First-principles data

[hybrid DFT (HSE06)] Cu2Eu3Se4 [R-3m, No. 166]: computed direct band gap = 1.45 eV, mass density = 6.65 g/cm3
[DFT (r2SCAN)] CeGeHIr [P-6m2, No. 187]: Drude plasma energy ħΩ_p = 3.85 eV, Fermi velocity v_F (rms) = 3.52 ×10⁵ m/s, figure of merit ρ_0λ = 13.7 ×10⁻¹⁶ Ω m², lowest Drude plasma frequency = 1.59 eV, ħω_p (max) = 6.28 eV, resistivity × MFP along the best axis = 5.80 ×10⁻¹⁶ Ω m²